First-principles data

Task: estimate the r2SCAN+rVV10 result for C10H20ClNO3 in Cc.
Answer: 2p orbital population per C atom (occupied states) 2.9, centroid of the occupied C 2p PDOS (E_VBM = 0) -4.47 eV, 1s orbital population per H atom (occupied states) 0.7, centroid of the occupied H 1s PDOS (E_VBM = 0) -4.72 eV, 2p orbital population per O atom (occupied states) 4.7 and centroid of the occupied O 2p PDOS (E_VBM = 0) -3.32 eV

Q: What does r2SCAN give for EuGaSn in P6_3/mmc?
A: The volume-normalised absorption cross-section of a small spherical particle in water over 400–700 nm is 12 μm²/μm³ and the volume-normalised absorption cross-section of a small spherical particle in water over 700–1350 nm is 3.0 μm²/μm³.

Q: What does HSE06 give for NiZnP2 in P-3m1?
A: The theoretical band gap is 0.00 eV.

Task: estimate the r2SCAN+rVV10 result for TiNbSe4 in P2/m.
Answer: layer exfoliation energy 20.8 meV/Å², per-atom exfoliation energy 74 meV atom⁻¹, exfoliation energy for a more favorable stacking order 23.4 meV/Å², monolayer density of states at the Fermi level 0.41 per eV per atom and monolayer work function 5.20 eV

Task: estimate the SevenNet-0 (machine-learned potential) result for CoPt5Zn4 in P4/mmm (+0.5% isotropic strain within the (001) plane).
Answer: volume per atom 14.6 Å^3/atom

Task: estimate the r2SCAN+rVV10 with HSE06 band edges result for W on Ta's site in Tl3Cu3Ta2S8 in C2.
Answer: zero-phonon line energy E_ZPL for capture of a hole by the defect with charge 0 1.69 eV, relaxation energy E_rel (hole capture, initial charge 0) 0.35 eV, avg. phonon energy (h⁺ capture at q = 0) 31 meV, classical barrier for nonradiative hole capture in charge state 0 1.25 eV, PL peak position for radiative hole capture by the 0 charge state 1.33 eV and photoluminescence linewidth at 300 K for recombination of a valence-band hole with the defect in charge state 0 0.34 eV

Task: estimate the r2SCAN result for NbV3W2 in Cmmm.
Answer: main component Vzz of the EFG tensor at Nb 1.44 ×10²¹ V/m², η of the EFG at Nb 0.45, Nb quadrupolar coupling constant CQ (absolute value) 11.2 MHz and highest Nb NQR frequency 1.83 MHz

Q: What does HSE06 give for Ir on Ti's site in rutile TiO2 in P42/mnm?
A: The zero-phonon line energy E_ZPL for capture of a hole by the defect with charge -1 is 1.83 eV, the relaxation energy E_rel (hole capture, initial charge -1) is 0.62 eV, the avg. phonon energy (h⁺ capture at q = -1) is 86 meV, the Huang–Rhys factor (lower bound) for hole capture in the -1 charge state is 7.2, the classical barrier for nonradiative hole capture in charge state -1 is 0.59 eV and the PL peak position for radiative hole capture by the -1 charge state is 1.21 eV.

Q: What does PBEsol+DMFT at 600 K, paramagnetic give for MgTi4N5 in Immm?
A: The mass renormalisation factor within DMFT is 1.17, the γ per formula unit (DMFT) is 8.5 mJ/(mol K²), the DMFT local moment μ_loc (instantaneous) is 1.406 Bohr magnetons, the local magnetic moment at long times in dynamical mean-field theory is 0.08 Bohr magnetons and the gap in the paramagnetic DMFT spectral function is 0.0 eV.

Task: estimate the PBEsol result for the (11-20) TiCoSi4 surface in R-3m (3.6 Å thin film).
Answer: surface formation energy 1.75 J m-2

Task: estimate the r2SCAN+rVV10 result for the 119Sn Mössbauer spectrum of SnTeSe4 in P2/m.
Answer: Sn isomer shift δ (vs. CaSnO3 or SnO2) 1.40 mm/s, quadrupole splitting ΔEQ of Sn -0.03 mm/s, main component Vzz of the EFG tensor at Sn 0.35 ×10²¹ V/m² and η of the EFG at Sn 0.93

Task: estimate the r2SCAN+rVV10 result for InSbSeS2 in Pnma.
Answer: enthalpy of formation -0.54 eV atom⁻¹